Calculated properties

compound & space group & theory & result \\
\hline
Rb2HfSe3 & Cmcm, orthorhombic & r2SCAN+rVV10 & conventional cell volume (24 atoms) 805.0 Å³ \\
PdIr3GeSi3 & R3 & DFT (r2SCAN) & cell volume V (hexagonal axes, 24 atoms) 330.8 Å³ \\